Simulation summary

Within r2SCAN, Ag4BiF8 (R-3m) is found to have a Curie temperature of 56 K, a mean field temperature of 217 K, a Curie Weiss temperature of 98 K and a magnon bandwidth of 1820 meV.